DFT results

Compound & Symmetry & System & measured & Theory & Result \\
\hline
Ba2PdAg3 & Fmmm & - & - & r2SCAN & formation energy per atom -0.36 eV atom⁻¹ \\
Co$_{5}$Fe$_{2}$SiB$_{2}$ & P4/mbm & - & - & r2SCAN & Co–B nearest-neighbor distance 2.00 Å; Co–Si nearest-neighbor distance 2.33 Å; Fe–B nearest-neighbor distance 2.38 Å \\
Cs$_{2}$HgF$_{6}$ (cesium mercury fluoride) & Fm$\bar{3}$m & - & - & r2SCAN & unit cell dimension a 9.098 Å; ρ 5.119 g/cm3; nearest-neighbor distance averaged over all atoms 2.333 Å; minimum interatomic distance 2.078 Å \\
PbMo$_{4}$Re$_{2}$Se$_{8}$ (lead molybdenum rhenium selenide) & P$\bar{1}$ & - & - & HSE06, on the structure from r2SCAN+rVV10, of the electrons alone, at long wavelengths & HSE06 birefringence 0.163; refractive index from the HSE06 hybrid functional 3.726 \\
KRbSiSeS$_{2}$ & C2/m & - & - & HSE06 & calculated minimum direct energy gap 3.60 eV; calculated fundamental gap including spin–orbit effects 3.52 eV \\
norrishite (K$_{0.5}$Li$_{0.5}$MnSi$_{2}$O$_{6}$) & - & at T = 300 K & - & r2SCAN+U & median v$_{g}$ (heat carriers, highest-κ direction) 3.7 km s⁻¹; median phonon lifetime (heat-carrying modes, κ$_{max}$ direction) 1.5 ps \\
A15 V3Ir & Pm-3n & -1.5% uniaxial strain along [001] & unstrained V3Ir (A15, Pm-3n): band gap 0 eV (a metal, no gap) & r2SCAN & calculated bandgap 0.00 eV \\
AgNaP$_{2}$O$_{6}$ & C2/c & - & - & r2SCAN & m$_{e}$* (DOS) 0.54 m_e; effective density of states in the conduction band at 300 K 9.9e+18 cm^-3; CB1–CB2 separation 2.69 eV; hole effective mass m$_{p}$* 5.8 m_e; m$_{dh}$* 6.6 m_e; effective DOS N$_{v}$ (T = 300 K) 4.3e+20 cm^-3 \\